Within r2SCAN meta-GGA, NaBaSi2O6 (P4/mmm) is found to have a cell volume (Z = 1) of 102.8 Å³ and a volume per atom of 10.28 Å³.
Within DFT (PBE), LaGdO2S (P3m1, #156) is found to have a cell volume of 93.10 Å³ and a number of formula units Z of 1.
Within HSE06 hybrid DFT, ScAgS2 (P3m1, #156) is found to have a cell volume of 84.06 Å³, a number of atoms in the cell of 4 and a volume per atom of 21.02 Å³.
BaZn(CO3)2 (R3, #146) was studied in r²SCAN+rVV10, where its cell volume (hexagonal axes) equals 363.9 Å³ and its number of atoms in the cell equals 30.
Within HSE06+D3(BJ), hexachlorobenzene (C6Cl6) is found to have a cell volume (24 atoms) of 446.9 Å³ and a volume per atom of 18.62 Å³.
Within PET-OMat-S (machine-learned potential), MgBi2O6 (P-31m, #162) is found to have a cell volume (9 atoms) of 122.0 Å³.
HfZrI4 (P21/m, #11) was studied in r²SCAN+rVV10, where its cell volume equals 381.1 Å³ and its number of formula units Z equals 2.
Within OFR2, Ba2Al7Ge (P-4m2, #115) is found to have a cell volume (Z = 1) of 231.3 Å³.
cubic barium zirconate (Pm-3m, #221) was studied in DFT (PBE), where its cell volume equals 75.75 Å³ and its number of atoms in the cell equals 5.
Within DFT (PBE), hexagonal close-packed strontium is found to have a cell volume (2 atoms) of 110.4 Å³ and a volume per atom of 55.20 Å³.
Within LAK, Cs2AgPBr6 (Fm-3m) is found to have a cell volume (Z = 4) of 1314 Å³.
MgPt5As (P4/mmm, #123) was studied in r2SCAN meta-GGA, where its cell volume (Z = 1) equals 111.1 Å³.
Within r²SCAN+D4, CH3NH3Br2 (P-1) is found to have a cell volume (20 atoms) of 278.6 Å³ and a volume per atom of 13.93 Å³.
YThGe2 (Amm2, #38) was studied in r2SCAN meta-GGA, where its cell volume (8 atoms) equals 196.4 Å³ and its volume per atom equals 24.55 Å³.
Li4AuNI2 (Immm) was studied in DFT (PBEsol), where its cell volume equals 329.3 Å³ and its number of formula units Z equals 2.
ScPdCuZn (F-43m, #216) was studied in LAK, where its cell volume (16 atoms) equals 257.9 Å³ and its volume per atom equals 16.12 Å³.
cubic silicon diarsenide was studied in PET-OMAD-S (machine-learned potential), where its cell volume equals 219.2 Å³ and its number of atoms in the cell equals 12.
Within DFT (PBEsol), Ni2AuSn (Fm-3m, #225) is found to have a cell volume (16 atoms) of 227.6 Å³.
ZnAlInTiO6 (R3, #146) was studied in r²SCAN+D3(BJ), where its cell volume (hexagonal axes, 30 atoms) equals 310.9 Å³.
Within r²SCAN+rVV10, Sr2CuAuSb2 (P-6m2) is found to have a cell volume of 160.9 Å³, a number of atoms in the cell of 6 and a volume per atom of 26.82 Å³.
Ta6MnGa (Pm-3) was studied in r2SCAN meta-GGA, where its cell volume equals 136.3 Å³ and its number of atoms in the cell equals 8.
Within EAM (force field), AgAl3 (I4/mmm, #139) is found to have a cell volume (Z = 2) of 133.7 Å³.
Within r2SCAN meta-GGA, Sc2Ni20ZnB6 (Fm-3m, #225) is found to have a cell volume of 1154 Å³ and a number of formula units Z of 4.
Within PBE+D4, Sb6Te5Se (P3m1, #156) is found to have a cell volume of 363.6 Å³ and a number of atoms in the cell of 12.